Computed values

crystal; space group; theory; vibrational entropy (50 K) [J/(mol K)]; vibrational entropy (100 K) [J/(mol K)]; vibrational entropy (200 K) [J/(mol K)]; vibrational entropy (298 K) [J/(mol K)]; vibrational entropy (600 K) [J/(mol K)]; vibrational entropy (1000 K) [J/(mol K)]; expt.
V3Co; Pm-3n; r²SCAN; 2.8; 19.6; 63.2; 96.8; 162.4; 212.8; -
rhombohedral Sc3IrO6; R-3; r²SCAN; 7; 33; 104; 171; 320; 441; -
CuAu-type copper indium sulfide (CuInS2); -; r²SCAN; 18.4; 48.8; 98.0; 132.8; 199.6; 249.6; -
monoclinic lanthanum orthophosphate (LaPO4); P21/c; r²SCAN; 7.2; 29.4; 73.2; 109.8; 192.0; 261.6; standard entropy 108.7 J/(mol K) (monazite, 298 K)
monoclinic Y5Ge2O12; C2/m; r²SCAN; 15; 76; 226; 359; 650; 882; -
monoclinic Na5TaO5; C2/c; r²SCAN; 15; 62; 165; 248; 420; 556; -
hexagonal Na2ReO3; P63/mcm; r²SCAN; 10.2; 37.2; 94.2; 139.2; 231.0; 304.2; -
tetragonal AgZn2AlTe4; I-42m; r²SCAN+rVV10; 60.0; 140.0; 253.6; 328.0; 464.0; 564.8; -
CuNiFe4O8; C2/m; r²SCAN+U; 8; 48; 154; 251; 461; 631; -
trigonal silver aluminium selenide (AgAlSe2); P3m1; r²SCAN; 34.0; 70.4; 124.8; 161.6; 228.8; 279.6; -
alpha-bismuth niobate (BiNbO4); -; r²SCAN; 13.8; 41.4; 94.2; 136.8; 228.0; 301.2; BiNbO4 (phase not stated): standard entropy 147.9 J/(mol K) (298.15 K, low-temperature heat capacity)
monoclinic NiPt3Si4; P21/m; r²SCAN; 22.4; 73.6; 165.6; 233.6; 365.6; 465.6; -
rhombohedral AlIrF6; R-3; r²SCAN; 8.8; 35.2; 97.6; 152.0; 272.8; 369.6; -
tetragonal TaO(AsO4); P4/n; r²SCAN; 8.4; 31.5; 83.3; 128.1; 227.5; 310.8; -
ZnCoIrO6; P-31c; r²SCAN+U; 9.0; 36.0; 99.0; 157.5; 289.8; 397.8; -
tetragonal BaYTe2F; P4/mmm; r²SCAN+rVV10; 44.5; 100.5; 174.0; 220.5; 305.5; 368.5; -
monoclinic MnGaF5; C2/c; r²SCAN+U; 15.4; 51.8; 121.8; 176.4; 287.0; 373.8; -
monoclinic Ag2B2SeS3; C2; r²SCAN; 34.4; 81.6; 160.8; 221.6; 346.4; 444.8; -
rhombohedral Ga2Hf5N3; R-3m; r²SCAN; 25; 91; 200; 280; 440; 564; -
MnNbO3; P-1; r²SCAN+U; 4.5; 21.5; 62.0; 97.0; 173.0; 234.5; -
La2MgTiO6; P21/c; r²SCAN; 14; 51; 134; 206; 359; 481; -
NiIrTeO6; P-31c; r²SCAN+U; 9.0; 36.9; 101.7; 161.1; 294.3; 403.2; -
orthorhombic MnAl2AsO8; Cmmm; r²SCAN+U; 2; 18; 80; 149; 317; 460; -
Sr3Al2SnO9; P-3m1; r²SCAN; 18; 80; 213; 324; 556; 740; -
orthorhombic Mg2CdSeS2; Cmc21; r²SCAN+rVV10; 24.6; 64.8; 135.6; 186.6; 285.6; 361.2; -
CuC2S2O6F6; P-1; r²SCAN+rVV10; 48; 117; 236; 333; 554; 746; -
rhombohedral SrGe(BO3)2; R-3; r²SCAN; 8; 34; 93; 147; 276; 390; -
monoclinic NaCu(SO4)F; C2/c; r²SCAN; 18.4; 53.6; 118.4; 170.4; 282.4; 376.8; -
double perovskite LiLa2NbO6; -; r²SCAN; 19; 61; 150; 223; 378; 501; -
Sr7CaRh2O12; R32; r²SCAN; 33; 132; 343; 515; 862; 1135; -
hexagonal Nd3BeCrS7; P63; r²SCAN; 32; 103; 239; 341; 536; 686; -
cubic Mn3AlC; Pm-3m; r²SCAN; 6.0; 29.5; 79.0; 117.5; 196.0; 257.5; -